Calculated properties

r²SCAN gives ordered K$_{3}$Au$_{2}$Br$_{0.5}$Cl$_{0.5}$ (I4/mmm) a density of 5.247 g/cm³, a mean distance to the nearest neighbour of 3.362 Å, a lattice constant a of 5.508 Å, a lattice constant c of 23.73 Å and a mean distance from K to its 8 nearest neighbours of 3.391 Å.